Computed values

compound  functional  total magnetic moment [μB/formula unit]
CsCl-type RuGa  HSE06+D3  0.2